Calculated properties

Ti2VSn [P4/mmm] was studied in DFT (r2SCAN) (remark: metallic, and in good metals electrons carry most of the heat), where its electronic thermal conductivity from the Wiedemann–Franz law at 300 K equals 15 W m-1 K-1, its Pugh's ratio B/G equals 1.85, its compressional wave velocity equals 5.51 km/s, its transverse sound velocity equals 3.09 km/s, its average sound speed v_avg equals 3.44 km/s, its characteristic Debye temperature Θ equals 396 K and its minimum lattice thermal conductivity equals 0.97 W m-1 K-1.

Praseodymium substituting for lithium (PrLi) in LiSi2N3 [Cmc21, No. 36] was studied in r2SCAN with HSE06 band edges, where its free-to-bound emission linewidth at 300 K (hole capture in charge state +1) equals 0.61 eV.

monolayer SnSe contacted by Au (110) was studied in r2SCAN+rVV10, where its unrelaxed separation energy per unit area equals 1.08 J/m^2, its monolayer–substrate separation equals 2.54 Å, its WF of the contact equals 4.97 eV and its change in vacuum level upon adsorption of the 2D material equals -0.780 eV.

Within PET-OMAD-S (machine-learned potential), Ge3Sn2S3Te2 [Cm, No. 8] is found to have an E_f of -0.25 eV atom⁻¹.